Computed values

Ba2CaNb3O9 [P-3m1] by PBEsol+DMFT → electronic heat capacity coefficient γ 11.71 mJ/(mol K²)
ScRuCoIn [F4̄3m, cubic] by PBEsol+DMFT → electronic heat capacity coefficient γ 13.176 mJ/(mol K²)
NbIr [P4/mmm, tetragonal] by PBEsol+DMFT → electronic heat capacity coefficient γ 4.000 mJ/(mol K²)
RuCu₃ [Pm3̄m, cubic] by PBEsol+DMFT → electronic heat capacity coefficient γ 10.180 mJ/(mol K²)
Ni₄Sn₃Sb [Pmm2, orthorhombic] by PBEsol+DMFT → electronic heat capacity coefficient γ 11.296 mJ/(mol K²)
Cr4AlGa [P4/nmm] by PBEsol+DMFT → electronic heat capacity coefficient γ 18.594 mJ/(mol K²)
Ti₂Al₃ [P4/m, tetragonal] by PBEsol+DMFT → electronic heat capacity coefficient γ 9.645 mJ/(mol K²)
IrRhAl4, (010) film, about 7 Å thick (on the ordered crystal's own axes), with Co for the outermost Al by PBEsol+DMFT → electronic heat capacity coefficient γ 139.98 mJ/(mol K²)
HfTiAl2 [P4/mmm] by PBEsol+DMFT → electronic heat capacity coefficient γ 9.248 mJ/(mol K²)
YRu₂GeSi [Fmm2, orthorhombic] by PBEsol+DMFT → electronic heat capacity coefficient γ 5.695 mJ/(mol K²)
LaRuSn3 [I4mm] by PBEsol+DMFT → electronic heat capacity coefficient γ 4.850 mJ/(mol K²)
WCo₂Ni [P4/mmm, tetragonal], using the TiCo₂Ni cell parameters by PBEsol+DMFT → electronic heat capacity coefficient γ 4.400 mJ/(mol K²)